crystal; space group; system; lab value; theory; remark; result
RbK4AgO2Te; P4/mmm; -; -; AK13; doubtful; m_e* 2.90 mₑ
Ca2Pt3InAl4; P-4m2; -; -; r2SCAN meta-GGA; -; "unscreened free-carrier plasma energy ħω_p 5.16 eV; lowest principal unscreened plasma frequency 3.58 eV; lowest plasmon frequency 13.96 eV; localised surface plasmon Q factor (−ε_1/ε_2) for 633 nm light 0.81; solar absorptance α_s (opaque) 31 %; luminous transmittance T_lum for a 10 nm thin film 32 %"
MgIn2Ga4; Cmmm; -; -; r2SCAN meta-GGA; -; "absorption cross section per unit volume of a small sphere in water from 400 to 700 nm 4.2 μm²/μm³; absorption cross section per unit volume of a small sphere in water from 700 to 1350 nm 1.1 μm²/μm³"
MgFe6As4; P-6m2; -; -; GGA-PBEsol; -; net magnetization 0.2 μ_B/atom
wurtzite AlN; -; manganese-for-aluminum substitution; AlN (P63mc): defect level above the valence band = 2.6 eV (for Mn, deep acceptor, photoionization absorption bands); HSE06 hybrid DFT; -; "(2+/1+) CTL above the VBM 0.71 eV; (2+/1+) CTL below the CBM 4.89 eV; (1+/0) CTL above the VBM 1.32 eV; donor ionization energy (1+/0) 4.28 eV; acceptor ionization energy (0/1-) 2.30 eV; (0/1-) CTL below the CBM 3.30 eV"
PdS2O7; P2_1/c; -; -; r2SCAN and HSE06; -; ε(0) 6
Ca2Au3Si; R-3m; -; -; HISS; -; lowest Γ-point phonon frequency excluding acoustic modes (imaginary reported as negative) 30.37 cm^-1
Tb2Ti2O7; Fd-3m; -; -; r2SCAN meta-GGA; -; "principal EFG component V_zz at the Ti site 4.20 ×10²¹ V/m²; EFG asymmetry parameter η at the Ti site 0.00; Ti NQCC (absolute value) 25.1 MHz; position of the highest-frequency peak in the titanium NQR spectrum 5.37 MHz"
LaPd2Si2; I4/mmm; -; -; r2SCAN meta-GGA; -; "maximum phonon frequency 369 cm^-1; DOS-weighted average phonon frequency ω_av 174 cm^-1; Debye temp. (from avg. phonon frequency) 333 K; width of the largest phonon bandgap 80 cm^-1; zero-point energy correction 32.3 meV per atom; specific heat c_v at 298 K 0.285 J/(g K)"
Ti2HfMoC4; C2/m; -; -; r2SCAN meta-GGA; -; min. internuclear distance 2.151 Å
Ti2GeO6; P-31m; -; -; MACE-MPA-0 (machine-learned potential); -; mean atomic volume 10 Å3/atom
La5Mg; P4/mmm; -; -; r2SCAN meta-GGA; metallic, and in good metals electrons carry most of the heat; "ratio of bulk modulus to shear modulus 1.47; v_l 2.90 km/s; v_t 1.73 km/s; average elastic wave velocity v_m 1.92 km/s; Debye temp. 172 K; theoretical minimum κ_L 0.32 W/(m·K)"
Pd12Sn3Bi; P4/mmm; -; -; r2SCAN meta-GGA; -; theoretical band-gap energy 0.0 eV
delafossite YCuO2; R-3m; -; -; r2SCAN, with a core hole; -; "average O 1s core-electron binding energy (CEBE) in the core-hole approach 529.36 eV; maximum O 1s BE difference between sites 0.00 eV"
TlPaGeO5; C2/c; -; -; r2SCAN meta-GGA; -; "principal EFG component V_zz at the Tl site 11.9 ×10²¹ V/m²; EFG asymmetry parameter η at the Tl site 0.78; principal EFG component V_zz at the Pa site 48.4 ×10²¹ V/m²; EFG asymmetry parameter η at the Pa site 0.22; principal EFG component V_zz at the Ge site -1.52 ×10²¹ V/m²; EFG asymmetry parameter η at the Ge site 0.73"
W2Mo2Co; P1; -; -; PBEsol+DMFT; -; "maximum dynamically screened moment of a d shell in the paramagnetic state 0.982 μB; largest instantaneous d-shell moment m_inst 1.737 μB; quasiparticle mass enhancement factor m*/m_b 1.900"
Ni6ZnGe; P-6m2; -; -; r2SCAN meta-GGA; -; ρλ along the worst axis 25.4 ×10⁻¹⁶ Ω m²
KNO; C2/m; -; -; r2SCAN meta-GGA; -; mean atomic volume 16 Å3/atom
Tb3Al; Pm-3m; -; -; r2SCAN meta-GGA; -; density of states at the Fermi level 0.96 per eV per atom
HfZr2SiC4; P3m1; at 10 GPa; -; TASK; -; theoretical band-gap energy 1.2 eV
CaSb2O6(10-11) [P-31m] grown on ZnO(10-10) [P6_3mc]; -; -; -; r2SCAN+rVV10 with HSE06 band edges; -; "valence band offset (CaSb2O6 relative to ZnO) -1.49 eV; conduction band offset (CaSb2O6 relative to ZnO) 0.791 eV"
CmTiO4; P2/c; -; -; r2SCAN meta-GGA; -; "ρλ along the worst axis 78.5 ×10⁻¹⁶ Ω m²; spin polarisation of the current 100 %"
Tm2O2S(0001) [P-3m1] grown on Bi2O2Se(101) [I4/mmm]; -; -; -; r2SCAN+rVV10 with HSE06 band edges; 4f levels left out; valence band offset (Tm2O2S relative to Bi2O2Se) -0.32 eV
β-CdP2; P4_32_12; nitrogen-for-phosphorus substitution, site 8b at 0.02 0.02 0.63, in the growth that favours it most; -; r2SCAN with HSE06 band edges; -; formation energy with the Fermi level at midgap 1.80 eV